Calculated properties

1. Ag₂CdSnSeS₃ [Cm, No. 8]: r2SCAN+rVV10 silver 4d occupation number per atom 9.8, DOS-weighted average of E − E_VBM over occupied Ag 4d states -3.20 eV, cadmium 4d occupation number per atom 10, DOS-weighted average of E − E_VBM over occupied Cd 4d states -8.45 eV, tin 5s occupation number per atom 1.2, DOS-weighted average of E − E_VBM over occupied Sn 5s states -8.82 eV
2. Rb₂CuZnF₆ [I4/mmm, No. 139]: r2SCAN meta-GGA hole eff. mass (ab plane) 5.2 mₑ, effective mass of holes in the c direction 1.4 mₑ